Simulation summary

LaCuNb2O7Cl (space group Pbam); r²SCAN+U; theoretical band gap Eg: 1.52 eV
C6H8N2S4 (space group P21/c); r²SCAN+rVV10; theoretical band gap Eg: 2.76 eV
TaMn2S6 (space group C2/m); DFT-PBEsol; theoretical band gap Eg: 0.00 eV
Pt7Sn8OsS8 (space group P1); DFT-HSE06; theoretical band gap Eg: 0.36 eV
CoPt2Ni9 (space group P-3m1), +0.5% biaxial strain parallel to (0001); DFT-r2SCAN; theoretical band gap Eg: 0.00 eV
half-Heusler YNiSb, with r2SCAN cell and atomic positions; HSE06 with spin-orbit coupling; theoretical band gap Eg: 0.38 eV
Li7NbO6 (space group R3); DFT-HSE06; theoretical band gap Eg: 5.47 eV
Zr4AuCu (space group Cmmm); AM05; theoretical band gap Eg: 0.00 eV